First-principles data

At the DFT-r2SCAN level, NbN (niobium(III) nitride) [Pm-3m, no. 221] shows a unit cell volume (6 atoms) of 76.44 Å³ and a volume per atom of 12.74 Å³.

According to TM, CaNi2Cd [R-3m] has a unit-cell volume (hexagonal axes, Z = 3) of 229.9 Å³ and a volume per atom of 19.16 Å³.

According to DFT-PBEsol, Zr8SiC3 [R-3m, no. 166] has a unit-cell volume (hexagonal axes, 36 atoms) of 659.0 Å³ and a volume per atom of 18.30 Å³.

According to DFT-r2SCAN, Al2(SeO3)3 (aluminium selenite) [P6_3/m, no. 176] has a cell volume V of 370.2 Å³ and a number of atoms in the cell of 28.

At the MACE-MPA-0 (machine-learned potential) level, LiLaSb2O7 [I-4m2, no. 119] shows a unit cell volume of 315.9 Å³ and a number of formula units Z of 2.

According to DFT-r2SCAN, NbCu4 [P6_3/mmc, no. 194] has a volume of the conventional unit cell (Z = 2) of 131.6 Å³ and a volume per atom of 13.16 Å³.

At the MACE-MPA-0 (machine-learned potential) level, Pt4CoAl3 [P3m1, no. 156] shows a unit cell volume (Z = 1) of 116.9 Å³.

According to HSE06+D3, CsRbLiGaAs2 [C2/m, no. 12] has a unit cell volume (Z = 4) of 623.3 Å³.

According to DFT-PBE, K [Im-3m] (remark: doubtful) has a unit cell volume of 147.2 Å³ and a number of atoms in the cell of 2.

At the r²SCAN+rVV10 level, BiCuW2O8 [P-1, no. 2] shows a volume of the unit cell of 156.7 Å³ and a number of atoms in the cell of 12.

At the DFT-r2SCAN level, BeMgSe2 [C2, no. 5] shows a cell volume V (Z = 2) of 171.8 Å³.

According to DFT-r2SCAN, Ba2NiZr3F20 [P1, no. 1] has a cell volume V (Z = 1) of 399.6 Å³ and a volume per atom of 15.37 Å³.

At the DFT-PBEsol level, Ca2Cu3O5 [Cmmm, no. 65] shows a cell volume V (Z = 2) of 231.7 Å³.

At the DFT-PBEsol level, BaPtO3 (barium platinate) [P6_322, no. 182] shows a volume of the conventional unit cell of 169.3 Å³, a number of formula units Z of 2 and a volume per atom of 16.93 Å³.

According to DFT-r2SCAN, Co2Al3 [P-3m1, no. 164] has a volume of the unit cell of 66.90 Å³ and a number of atoms in the cell of 5.

At the DFT-PBE level, LiCu3TiS4 [P-43m] shows a conventional cell volume (9 atoms) of 167.8 Å³.

At the DFT-HSE06 level, AuZn [Pmma] (remark: doubtful) shows a volume of the conventional unit cell (4 atoms) of 63.40 Å³.

According to DFT-HSE06, RuRhCdSn [F-43m, no. 216] has a cell volume V (Z = 4) of 257.2 Å³.

At the DFT-r2SCAN level, K2Pd3P2 [P2_1/c, no. 14] shows a cell volume of 310.9 Å³, a number of formula units Z of 2 and a volume per atom of 22.21 Å³.

At the r²SCAN+U level, LaBi8Fe7(BO3)16 [R-3, no. 148] shows a volume of the unit cell (hexagonal axes) of 2674 Å³ and a number of atoms in the cell of 240.

According to DFT-r2SCAN, BaZn2B3As2N3 [P321, no. 150] has a unit-cell volume (Z = 1) of 196.5 Å³ and a volume per atom of 17.86 Å³.

According to DFT-r2SCAN, Ca2AuZn3 [Cm, no. 8] has a volume of the unit cell of 250.2 Å³ and a number of atoms in the cell of 12.

At the PET-MAD-S 1.6 (machine-learned potential) level, RaHfO3 [Pm-3m] shows a volume of the conventional unit cell (5 atoms) of 76.51 Å³.

According to DFT-r2SCAN, KMgCl2F [P4/mmm, no. 123] has a cell volume V (5 atoms) of 101.1 Å³.